Calculated properties

formula & space group & system & method & remark & result \\
\hline
Al4 Au1 La2 Pt3 & P-4m2 & - & r2SCAN meta-GGA & - & principal component of the electric field gradient at the lanthanum site 7.13 ×10²¹ V/m²; La quadrupolar asymmetry parameter η_Q 0.10; La NQCC (absolute value) 35.5 MHz; maximum lanthanum nuclear quadrupole resonance (NQR) frequency 7.61 MHz \\
As2 Sr1 Zn2 & I4/mmm & - & r2SCAN meta-GGA & - & principal component of the electric field gradient at the strontium site 0.52 ×10²¹ V/m²; Sr quadrupolar asymmetry parameter η_Q 0.00; Sr NQCC (absolute value) 3.84 MHz; maximum strontium nuclear quadrupole resonance (NQR) frequency 0.640 MHz; principal component of the electric field gradient at the zinc site -0.40 ×10²¹ V/m²; Zn quadrupolar asymmetry parameter η_Q 0.00 \\
Br8 In2 Pb3 & C2/m & - & r2SCAN+rVV10 & - & hole mass 20° off the ab-plane normal 0.41 m_e; m_h* along b 2.8 m_e; effective hole mass m_h parallel to [10−1] 3.7 m_e \\
Al1 Rh1 Sc4 Zn2 & R-3m & - & r2SCAN meta-GGA & - & interband contribution to ε_2 at 0.5 eV 70; interband contribution to ε_2 at 0.75 eV 41; interband contribution to ε_2 at 1 eV 29; interband contribution to ε_2 at 1.25 eV 20; interband contribution to ε_2 at 1.5 eV 20; interband contribution to ε_2 at 2 eV 16 \\
wurtzite GaN & - & Cd_Ga center & HSE06 hybrid DFT & further charges may be stable & full width at half maximum of the emission band at 300 K for electron capture at charge 0 0.39 eV \\
Sr2Pb2CuFeO6 & Pmc21 & - & r2SCAN+U & - & energy above the hull (EAH) 10 meV per atom; mass density 7.13 g/cm^3; formation energy with SOC -1.897 eV atom⁻¹ \\
As2 Ba1 F22 Xe5 & Fmmm & - & r2SCAN with spin–orbit coupling & - & r2SCAN+SOC band gap 3.25 eV \\
Sr4RhNbO8 & Cmmm & holes & HSE06 with spin–orbit coupling & - & Seebeck coefficient at 300 K and a carrier concentration of 1e+18 cm⁻³ 665 μV/K; Seebeck coefficient at 300 K and a carrier concentration of 1e+19 cm⁻³ 467 μV/K; Seebeck coefficient at 300 K and a carrier concentration of 1e+20 cm⁻³ 270 μV/K; Seebeck coefficient at 300 K and a carrier concentration of 1e+21 cm⁻³ 97 μV/K \\
Gd2 Mg2 O5 & Pnma & - & r2SCAN meta-GGA & - & mass density 6.35 g/cm^3; E_hull (compound itself excluded from the hull) 115 meV per atom; crystal binding energy relative to isolated atoms 6.13 eV atom⁻¹ \\
RbCl(100)/Sr4P2O(001) heterojunction & - & - & r2SCAN+rVV10 with HSE06 band edges & - & valence band step from Sr4P2O to RbCl -4.03 eV; conduction band step from Sr4P2O to RbCl 0.361 eV \\
Ag3 Au2 & P2/m & - & DFT-LDA & - & total energy with respect to the R-3m structure -5.34 meV per atom \\
TiVO4 & Cm & - & HSE06 hybrid DFT & - & high-frequency dielectric constant 5.42; refractive index 2.33; birefringence Δn 0.274; electronic zero-frequency reflectivity R(0) 0.159; electronic polarizability 9.64 Å³ per formula unit \\
MoC(10-10)/Ge4As2Te7(0001) interface & - & - & r2SCAN+rVV10 & - & shortest distance across the interface 2.22 Å; interfacial dipole shift 0.86 eV \\
C1 Hf1 O1 Zr1 & R3m & - & r2SCAN meta-GGA & - & average volume per atom 12.4 Å³/atom \\
Ni6Si2P & P-62m & - & r2SCAN meta-GGA & - & average QTAIM charge of Ni -0.08 e; average QTAIM charge of Si 0.43 e; average QTAIM charge of P -0.41 e \\
CdRh2O4 & Fd-3m & - & r2SCAN with spin–orbit coupling & - & valence-band spin splitting Δ_v 0.00 meV; valence-band spin-splitting coefficient α 0.00 eV Å; spin splitting of the conduction band 0.00 meV; conduction-band spin-splitting coefficient α 0.00 eV Å \\